First-principles data

HSE predicts that BaCo(SeO₃)₂ (C2/c) has a calculated band gap of 4.14 eV.
HSE gives Na₂TaNbO₄ (P3̄m1) a calculated band gap of 2.08 eV.